First-principles data

- Hf3Te2 (I4/mmm): r2SCAN+rVV10 E above hull 0.0 meV atom⁻¹, crystal binding energy relative to isolated atoms 5.72 eV atom⁻¹, N(E_F) 0.38 per eV per atom, unenhanced Sommerfeld coefficient γ 4.45 mJ/(mol K²), density ρ 10.6 g/cm³, formation energy E_f calculated with spin–orbit coupling (SOC) -0.705 eV atom⁻¹
- Re4Al11 (P-1): r²SCAN E above hull 0.0 meV atom⁻¹, crystal binding energy relative to isolated atoms 5.02 eV atom⁻¹, N(E_F) 0.28 per eV per atom, unenhanced Sommerfeld coefficient γ 9.8 mJ/(mol K²), density ρ 7.66 g/cm³, formation energy E_f calculated with spin–orbit coupling (SOC) -0.349 eV atom⁻¹
- YPd5Ge (P4/mmm): r²SCAN E above hull 0.0 meV atom⁻¹, crystal binding energy relative to isolated atoms 4.83 eV atom⁻¹, N(E_F) 0.14 per eV per atom, unenhanced Sommerfeld coefficient γ 2.31 mJ/(mol K²), density ρ 9.81 g/cm³
- Nb4Mn5Al (P4/mmm): r²SCAN E above hull 104 meV atom⁻¹, crystal binding energy relative to isolated atoms 4.57 eV atom⁻¹, N(E_F) 0.40 per eV per atom, unenhanced Sommerfeld coefficient γ 9.4 mJ/(mol K²), density ρ 7.65 g/cm³
- Ca3Mg4Ge4 (Immm): r²SCAN E above hull 19 meV atom⁻¹, crystal binding energy relative to isolated atoms 3.18 eV atom⁻¹, N(E_F) 0.11 per eV per atom, unenhanced Sommerfeld coefficient γ 2.9 mJ/(mol K²), density ρ 3.43 g/cm³
- Zr2RhPt (Amm2): r²SCAN E above hull 11 meV atom⁻¹, crystal binding energy relative to isolated atoms 6.65 eV atom⁻¹, N(E_F) 0.73 per eV per atom, unenhanced Sommerfeld coefficient γ 6.88 mJ/(mol K²), density ρ 10.7 g/cm³, formation energy E_f calculated with spin–orbit coupling (SOC) -1.025 eV atom⁻¹
- Ti4FePt5 (P4/mmm): r²SCAN E above hull 96 meV atom⁻¹, crystal binding energy relative to isolated atoms 6.00 eV atom⁻¹, N(E_F) 0.82 per eV per atom, unenhanced Sommerfeld coefficient γ 19.3 mJ/(mol K²), density ρ 13.19 g/cm³, formation energy E_f calculated with spin–orbit coupling (SOC) -0.805 eV atom⁻¹
- Dy3Rh3Ga8 (Immm): r²SCAN E above hull 37 meV atom⁻¹, N(E_F) 0.51 per eV per atom, unenhanced Sommerfeld coefficient γ 16.9 mJ/(mol K²), density ρ 9.07 g/cm³
- Cr5MnCo6 (Cmmm): r²SCAN E above hull 168 meV atom⁻¹, crystal binding energy relative to isolated atoms 3.95 eV atom⁻¹, N(E_F) 0.59 per eV per atom, unenhanced Sommerfeld coefficient γ 16.7 mJ/(mol K²), density ρ 8.11 g/cm³
- Sc3MgCo8 (R3m): r²SCAN E above hull 0.0 meV atom⁻¹, crystal binding energy relative to isolated atoms 4.52 eV atom⁻¹, N(E_F) 1.07 per eV per atom, unenhanced Sommerfeld coefficient γ 30.1 mJ/(mol K²), density ρ 6.42 g/cm³
- LaScAu4Zn2 (R-3m): r²SCAN E above hull 66 meV atom⁻¹, crystal binding energy relative to isolated atoms 3.72 eV atom⁻¹, N(E_F) 0.59 per eV per atom, unenhanced Sommerfeld coefficient γ 11.12 mJ/(mol K²), density ρ 11.49 g/cm³, formation energy E_f calculated with spin–orbit coupling (SOC) -0.668 eV atom⁻¹
- Nb6PdAu (Pm-3): r²SCAN E above hull 18 meV atom⁻¹, crystal binding energy relative to isolated atoms 5.91 eV atom⁻¹, N(E_F) 1.39 per eV per atom, unenhanced Sommerfeld coefficient γ 26.24 mJ/(mol K²), density ρ 10.19 g/cm³, formation energy E_f calculated with spin–orbit coupling (SOC) -0.162 eV atom⁻¹
- BaIr4Bi12 (Im-3): r2SCAN+rVV10 E above hull 0.0 meV atom⁻¹, crystal binding energy relative to isolated atoms 3.91 eV atom⁻¹, N(E_F) 0.41 per eV per atom, unenhanced Sommerfeld coefficient γ 16.5 mJ/(mol K²), density ρ 12.09 g/cm³, formation energy E_f calculated with spin–orbit coupling (SOC) -0.130 eV atom⁻¹
- CaPd2Ag3 (P6/mmm): r²SCAN E above hull 49 meV atom⁻¹, crystal binding energy relative to isolated atoms 3.46 eV atom⁻¹, N(E_F) 0.28 per eV per atom, unenhanced Sommerfeld coefficient γ 3.96 mJ/(mol K²), density ρ 8.20 g/cm³
- ordered Ba0.5Sr0.125Ca0.375 (Pmn21): r²SCAN E above hull 0.0 meV atom⁻¹, crystal binding energy relative to isolated atoms 2.04 eV atom⁻¹, N(E_F) 0.40 per eV per atom, unenhanced Sommerfeld coefficient γ 0.94 mJ/(mol K²), density ρ 2.82 g/cm³
- LaTiAs2 (R-3m): r²SCAN E above hull 125 meV atom⁻¹, crystal binding energy relative to isolated atoms 4.91 eV atom⁻¹, N(E_F) 0.46 per eV per atom, unenhanced Sommerfeld coefficient γ 4.36 mJ/(mol K²), density ρ 6.16 g/cm³
- Ni8Pd6Cu (P-1): r²SCAN E above hull 62 meV atom⁻¹, crystal binding energy relative to isolated atoms 4.35 eV atom⁻¹, N(E_F) 0.87 per eV per atom, unenhanced Sommerfeld coefficient γ 30.7 mJ/(mol K²), density ρ 10.33 g/cm³
- Fe2Pt5 (C2/c): r²SCAN E above hull 64 meV atom⁻¹, crystal binding energy relative to isolated atoms 5.63 eV atom⁻¹, N(E_F) 0.68 per eV per atom, unenhanced Sommerfeld coefficient γ 11.27 mJ/(mol K²), density ρ 17.59 g/cm³, formation energy E_f calculated with spin–orbit coupling (SOC) -0.221 eV atom⁻¹
- LaIrPdGe2 (P4/nmm): r²SCAN E above hull 9 meV atom⁻¹, crystal binding energy relative to isolated atoms 5.46 eV atom⁻¹, N(E_F) 0.38 per eV per atom, unenhanced Sommerfeld coefficient γ 4.45 mJ/(mol K²), density ρ 10.2 g/cm³, formation energy E_f calculated with spin–orbit coupling (SOC) -0.871 eV atom⁻¹
- Cs3MgBr6 (Cmc21): r2SCAN+rVV10 E above hull 105 meV atom⁻¹, crystal binding energy relative to isolated atoms 2.99 eV atom⁻¹, N(E_F) 0.05 per eV per atom, unenhanced Sommerfeld coefficient γ 1.1 mJ/(mol K²), density ρ 3.44 g/cm³
- Hf2Pt3Zn (P4mm): r²SCAN E above hull 21 meV atom⁻¹, crystal binding energy relative to isolated atoms 6.25 eV atom⁻¹, N(E_F) 0.30 per eV per atom, unenhanced Sommerfeld coefficient γ 4.20 mJ/(mol K²), density ρ 16.36 g/cm³, formation energy E_f calculated with spin–orbit coupling (SOC) -1.026 eV atom⁻¹
- FePt5As (P4/mmm): r²SCAN E above hull 18 meV atom⁻¹, crystal binding energy relative to isolated atoms 5.43 eV atom⁻¹, N(E_F) 0.23 per eV per atom, unenhanced Sommerfeld coefficient γ 3.78 mJ/(mol K²), density ρ 16.79 g/cm³, formation energy E_f calculated with spin–orbit coupling (SOC) -0.262 eV atom⁻¹
- CaMn2C2 (I4/mmm): r²SCAN E above hull 90 meV atom⁻¹, crystal binding energy relative to isolated atoms 4.84 eV atom⁻¹, N(E_F) 0.26 per eV per atom, unenhanced Sommerfeld coefficient γ 3.05 mJ/(mol K²), density ρ 4.64 g/cm³
- HfTa3Si2 (Fmm2): r²SCAN E above hull 34 meV atom⁻¹, crystal binding energy relative to isolated atoms 7.24 eV atom⁻¹, N(E_F) 0.54 per eV per atom, unenhanced Sommerfeld coefficient γ 7.62 mJ/(mol K²), density ρ 13.02 g/cm³, formation energy E_f calculated with spin–orbit coupling (SOC) -0.658 eV atom⁻¹
- HfVGe (I4/mmm): r²SCAN E above hull 0.0 meV atom⁻¹, crystal binding energy relative to isolated atoms 5.66 eV atom⁻¹, N(E_F) 0.33 per eV per atom, unenhanced Sommerfeld coefficient γ 2.31 mJ/(mol K²), density ρ 10.06 g/cm³, formation energy E_f calculated with spin–orbit coupling (SOC) -0.692 eV atom⁻¹
- YbMn2Sb2 (P-3m1): r2SCAN+rVV10 E above hull 0.0 meV atom⁻¹, crystal binding energy relative to isolated atoms 3.57 eV atom⁻¹, N(E_F) 0.15 per eV per atom, unenhanced Sommerfeld coefficient γ 1.75 mJ/(mol K²), density ρ 6.97 g/cm³, formation energy E_f calculated with spin–orbit coupling (SOC) -0.606 eV atom⁻¹
- Ti6MnIr5 (Cmmm): r²SCAN E above hull 43 meV atom⁻¹, crystal binding energy relative to isolated atoms 6.40 eV atom⁻¹, N(E_F) 0.73 per eV per atom, unenhanced Sommerfeld coefficient γ 20.5 mJ/(mol K²), density ρ 12.36 g/cm³, formation energy E_f calculated with spin–orbit coupling (SOC) -0.819 eV atom⁻¹
- Mg4Pt2Zn (R-3m): r²SCAN E above hull 30 meV atom⁻¹, crystal binding energy relative to isolated atoms 3.45 eV atom⁻¹, N(E_F) 0.35 per eV per atom, unenhanced Sommerfeld coefficient γ 5.74 mJ/(mol K²), density ρ 7.45 g/cm³, formation energy E_f calculated with spin–orbit coupling (SOC) -0.614 eV atom⁻¹
- Sc3PdSi2 (Pnma): r²SCAN E above hull 66 meV atom⁻¹, crystal binding energy relative to isolated atoms 5.09 eV atom⁻¹, N(E_F) 0.48 per eV per atom, unenhanced Sommerfeld coefficient γ 6.78 mJ/(mol K²), density ρ 4.34 g/cm³
- PtAu2Zn7 (P3m1): r²SCAN E above hull 50 meV atom⁻¹, crystal binding energy relative to isolated atoms 2.53 eV atom⁻¹, N(E_F) 0.26 per eV per atom, unenhanced Sommerfeld coefficient γ 6.2 mJ/(mol K²), density ρ 10.49 g/cm³, formation energy E_f calculated with spin–orbit coupling (SOC) -0.248 eV atom⁻¹
- CaYNi2 (R3m): r2SCAN+rVV10 E above hull 98 meV atom⁻¹, crystal binding energy relative to isolated atoms 4.27 eV atom⁻¹, N(E_F) 0.55 per eV per atom, unenhanced Sommerfeld coefficient γ 5.20 mJ/(mol K²), density ρ 4.33 g/cm³
- Rh7Sb (Fm-3m): r²SCAN E above hull 18 meV atom⁻¹, crystal binding energy relative to isolated atoms 5.20 eV atom⁻¹, N(E_F) 1.03 per eV per atom, unenhanced Sommerfeld coefficient γ 19.44 mJ/(mol K²), density ρ 12.14 g/cm³, formation energy E_f calculated with spin–orbit coupling (SOC) -0.119 eV atom⁻¹